Computed values

## AuAg₂MnS₄ [I-42m, tetragonal]
SCAN+rVV10 results
net magnetic moment: 0.3 μB per atom

## PtRuZrSc [F-43m, cubic], +2% biaxial strain in the (001) plane
GGA-PBEsol results
remark: without LO-TO splitting
highest zone-center phonon frequency: 269 cm⁻¹

## BaAu2O2 [I41/amd]
PBEsol+U results
volume: 19 Å³ per atom

## KHgRuBr6 [P312]
r²SCAN+rVV10 results
electron mass (in the ab plane): 2.4 m_e
electron mass (along c): 7.9 m_e